{"formula": "Pt3Te4(0001) [R-3m]/C(111) [Fd-3m] junction, fit 2", "xc": "r2SCAN+rVV10", "shortest interatomic distance across the interface [angstrom]": 2.32}
{"formula": "CoGaAlO4", "sg": "P4_122", "xc": "r2SCAN+U", "electron effective mass mn* (density of states) [m_0]": 0.37, "effective density of states for electrons at T = 300 K [per cm³]": 5.7e+18, "energy separation to the next conduction band of the same spin [eV]": 0.11, "hole effective mass mp* [m_0]": 13, "m*_DOS,h [m_0]": 7.2, "effective density of states in the valence band at 300 K [per cm³]": 4.9e+20}
{"formula": "IrCu6", "sg": "P-1", "xc": "vdW-DF", "DOS near EF (about ±0.4 eV) [states/eV per atom]": 0.486}
{"formula": "Sc3MnPt4", "sg": "P4/mmm", "xc": "r2SCAN", "PDOS(EF) of scandium 3d orbitals per eV per atom of Sc": 0.47, "PDOS(EF) of manganese 3d orbitals per eV per atom of Mn": 0.21, "PDOS(EF) of platinum 5d orbitals per eV per atom of Pt": 0.25}